First-principles data

When Ba2BiPtO6 (Fm-3m) (wavelength: 633, thickness: 200) is calculated with PBEsol, the smallest principal value of ħω_p is 2.61 eV, the spectral width of the transparent region above the lowest plasmon frequency is 0.68 eV, the 633 nm reflectivity is 36 %, the plasmonic quality factor −ε_1/ε_2 at 633 nm is 0.00, the perceptual lightness L* is 66 and the a* value is 1.